Simulation summary

MgZr2Ti (space group P4/mmm) by PBEsol+DMFT → γ 8.748 mJ/(mol K²)
orthorhombic CeIn2 (space group Imma) by r2SCAN → energy above the convex hull 0.0 meV atom⁻¹, cohesion energy 3.51 eV atom⁻¹, total density of states (TDOS) at E_F 0.48 per eV per atom, Sommerfeld constant without mass enhancement 3.42 mJ/(mol K²), D_calc 7.37 g/cm³